r2SCAN+U gives Ba2VO4 in P21/c a formation energy relative to the convex hull of 0.0 meV/atom and a density ρ of 5.33 g/cm3. r2SCAN+rVV10 predicts that C8H5BrO3 in P21/c has a formation energy relative to the convex hull of 284 meV/atom, a crystal binding energy relative to isolated atoms of 5.18 eV/atom and a density ρ of 2.11 g/cm3.